Formula & Symmetry & System & Theory & Surface energy σ [J/m²] \\
\hline
Ca3(PO4)2 & R-3m & (10-11) surface, ending in half a plane of Ca over Ca and O & r2SCAN meta-GGA & 0.85 \\
(130) ZnNiSc surface & Cmcm, No. 63 & nonmagnetic calculation & r2SCAN+rVV10 & 1.70 \\